First-principles data

We ran r2SCAN on Nb21S8 [I4/m] and found that its entropy of lattice vibrations at 50 K is 49 J/(mol K), its entropy of lattice vibrations at 100 K is 223 J/(mol K), its entropy of lattice vibrations at 200 K is 566 J/(mol K), its entropy of lattice vibrations at 298 K is 815 J/(mol K), its entropy of lattice vibrations at 600 K is 1293 J/(mol K) and its entropy of lattice vibrations at 1000 K is 1659 J/(mol K).
When S10V4Zr [P-3m1] (-1% biaxial strain in the (0001) plane) is calculated with PBEsol+DMFT, the γel is 60.54 mJ/(mol K²).
When NbPt2S3Se3 [P3m1] is calculated with PBEsol+DMFT, the γel is 7.101 mJ/(mol K²).
We ran a learned potential, harmonic, on a structure that the potential relaxed and DFT didn't on Al31O48W [R3] (element: W) and found that its ω_upper/ω_lower of the lowest phonon gap (MLIP, 1 if none) is 1, its zero-point energy from a machine-learned potential is 93.3 meV per atom, its S_vib (298 K, MLIP) is 824 J/(mol K), its W phonon band center (MLIP) is 192 cm-1 and its one-dimensional root-mean-square displacement of tungsten at 298 K (MLIP) is 0.045 Å.
We ran r2SCAN on ScCu2 [I4/mmm] and found that its entropy of lattice vibrations at 50 K is 9.6 J/(mol K), its entropy of lattice vibrations at 100 K is 34.2 J/(mol K), its entropy of lattice vibrations at 200 K is 74.4 J/(mol K), its entropy of lattice vibrations at 298 K is 102.0 J/(mol K), its entropy of lattice vibrations at 600 K is 152.7 J/(mol K) and its entropy of lattice vibrations at 1000 K is 190.5 J/(mol K).
We ran PBEsol+DMFT on HfMo2Se2Te4 [P3m1] and found that its γel is 4.248 mJ/(mol K²).
We ran r2SCAN on Ge2Mg2NiRh [Ibam] and found that its energy above the hull (EAH) is 42 meV per atom, its cohesive energy is 3.99 eV atom⁻¹, its density of states at the Fermi level is 0.54 per eV per atom, its γ_band is 7.68 mJ/(mol K²) and its crystallographic density Dx is 6.05 g/cm³.
We ran r2SCAN on MgNb2S4 [Pnnm] and found that its constant-volume heat capacity at 50 K is 17.5 J/(mol K), its constant-volume heat capacity at 100 K is 64.4 J/(mol K), its constant-volume heat capacity at 200 K is 127.4 J/(mol K), its constant-volume heat capacity at 298 K is 150.5 J/(mol K), its constant-volume heat capacity at 600 K is 168.0 J/(mol K) and its constant-volume heat capacity at 1000 K is 172.2 J/(mol K).